DFT results

[DFT-HSE06] Rb2NaCrI6 (P-3m1): volume of the conventional unit cell = 444.8 Å³, number of formula units Z = 1
[DFT-r2SCAN] Sn2GePb5 (R3m): unit cell volume (hexagonal axes) = 905.6 Å³, number of atoms in the cell = 24, volume per atom = 37.73 Å³
[DFT-r2SCAN] BeGeAsP (Cc): conventional cell volume (16 atoms) = 297.3 Å³
[DFT-r2SCAN] V3S (I-42m): volume of the unit cell = 399.7 Å³, number of formula units Z = 8
[DFT-PBEsol] WP (F-43m): volume of the unit cell = 155.2 Å³, number of atoms in the cell = 8
[HSE12s] CaYIr2Al (C2): unit cell volume (10 atoms) = 200.7 Å³
[DFT-PBEsol] MgCdHf2Re4Fe4 (P1): unit cell volume = 178.6 Å³, number of atoms in the cell = 12
[DFT-PBE] ZnSiN2 (P3m1): unit cell volume = 43.15 Å³, number of formula units Z = 1